Computed values

## Sn$_{2}$CoLa$_{3}$ (Pnma)
DFT-r2SCAN results
volume: 30.1 Å³ per atom